Calculated properties

1. Sr2Ca3V3O13 (P1): r2SCAN+rVV10 depth of the hole polaron level 2.41 eV, STH binding energy 1.31 eV
2. Ca2GaSbN4 (Pmn21): r2SCAN depth of the hole polaron level 0.83 eV, STH binding energy 0.30 eV